With r2SCAN+rVV10 with HSE06 band edges, we obtain for Fe(Te) in smirnite (Bi2O5Te) (in the growth limit that most favours this defect) a formation energy at the VBM for charge state 0 of 2.45 eV, a formation energy at the VBM for charge state -1 of 3.89 eV and a formation energy at the VBM for charge state -2 of 5.97 eV. With r2SCAN + spin-orbit coupling, we obtain for electrons in calcium copper antimonide (CaCuSb) [P63/mmc, #194] (remark: The undoped crystal's own electrons and holes change the coefficient by 10 μV/K or more up to 10²⁰ per cm³ at 300 K, up to 10²¹ at 600 K and up to 10²¹ at 900 K, and the second set's often at heavier doping and lower temperature too. Those values hang on the overlap, and on giving electrons and holes the same relaxation time. r2SCAN can close a real gap. HSE06 gives these bands a gap of 0.11 eV) a Seebeck coefficient α for a doping density of 1e+18/cm³ at 900 K of -11 uV/K, a Seebeck coefficient α for a doping density of 1e+19/cm³ at 900 K of -17 uV/K, a Seebeck coefficient α for a doping density of 1e+20/cm³ at 900 K of -74 uV/K and a Seebeck coefficient α for a doping density of 1e+21/cm³ at 900 K of -166 uV/K. Calculations on Pt2CuAgBi4 intermetallic [P2/m, #10] with optB88-vdW yield a density of states within about 0.4 eV of the Fermi energy of 0.391 states/eV per atom. Calculations on GeLaSi [Imma, #74] with r2SCAN meta-GGA yield a dip position in the reflection spectrum of 460 nm and a R at the reflectance dip of 46 %. Calculations on Hf2S5SnTe [P3m1, #156] with r2SCAN+D3(BJ) yield a density of states within about 0.2 eV of the Fermi energy of 0.261 states/eV per atom. Calculations on L12 NbCo3 [Pm-3m] (+1.6% uniaxial strain along [001], other dimensions held) with N12 yield a density of states within about 0.2 eV of the Fermi energy of 1.032 states/eV per atom, an average Fermi velocity of 2.521 10⁵ m/s, a strain energy per atom of 2.747 meV per atom and a σ_uniaxial (tensile > 0) of 5.843 GPa. Calculations on C32H32N2O4S4 [P-1, #2] with r2SCAN+rVV10 shifted to the HSE06 gap yield a calculated optical absorption onset relative to Eg of 0.03 eV, an E_onset (direct absorption, α = 10/μm) of 1.85 eV and a limiting efficiency of a 0.5-micrometre-thick solar cell based on the direct absorption spectrum of 20.8 %. Calculations on La2Pd3Ga4Sn intermetallic [P-4m2, #115] with r2SCAN meta-GGA yield a La 5d orbital occupancy per atom of 2.0, a DOS-weighted average of E − EF over occupied La 5d states of -2.32 eV, a La 4f orbital occupancy per atom of 0.2, a DOS-weighted average of E − EF over occupied La 4f states of -1.72 eV, a Pd 4d orbital occupancy per atom of 9.2 and a DOS-weighted average of E − EF over occupied Pd 4d states of -3.34 eV. With r2SCAN meta-GGA, we obtain for Ta(Ru)^× in tantalum ruthenium boride (TaRu3B) [Pm-3m, #221] (35-atom supercell, referenced to the pure elements) a defect formation energy of 1.59 eV. With PBE0, we obtain for the Ti(Hf)-Al(Hf) associate in ordered Hf0.5Zr0.5O2 [Pc, #7] (alloy in an ordered configuration) (remark: Al_Hf–Ti_Hf(+1) can rearrange into a lower defect; Al_Hf–Ti_Hf can rearrange into a lower defect; the host may rearrange around Al_Hf–Ti_Hf(+1)) a (+/0) donor level above the valence band of 1.01 eV. Calculations on FrNp3O9 [P2/m] with r2SCAN meta-GGA yield a cell volume per atom of 17.9 Å³ per atom. With r2SCAN meta-GGA, we obtain for ThIr2Zn2 [P4/mmm] a resistivity–mean free path product along the worst axis of 23.8 ×10⁻¹⁶ Ω m². Calculations on Cs3Rb2KI6 [C2/m] with r2SCAN + spin-orbit coupling yield an electronic band gap at the r2SCAN+SOC level of 4.23 eV. With r2SCAN+rVV10, we obtain for rubidium thallium bromide (RbTl3Br8) [C2/m, #12] an effective mass of electrons along the crystallographic b axis of 0.67 m₀, an electron effective mass at 18° from [101] of 1.9 m₀ and an electron effective mass at 15° from [10−1] of 7.0 m₀. Calculations on Pd7Al2Si2 [Imm2] with r2SCAN meta-GGA yield an imaginary part of the interband dielectric function at 0.5 eV of 59, an imaginary part of the interband dielectric function at 0.75 eV of 51, an imaginary part of the interband dielectric function at 1 eV of 39, an imaginary part of the interband dielectric function at 1.25 eV of 27, an imaginary part of the interband dielectric function at 1.5 eV of 21 and an imaginary part of the interband dielectric function at 2 eV of 20. Calculations on Mg(Tm) in orthorhombic perovskite LaO3Tm with r2SCAN with HSE06 band edges (remark: 4f levels left out) yield a (+/0) donor level above the valence band of 0.72 eV, a (+/0) donor level below the conduction band of 5.73 eV, a (0/−) acceptor level above the valence band of 0.85 eV and a (0/−) acceptor level below the conduction band of 5.60 eV.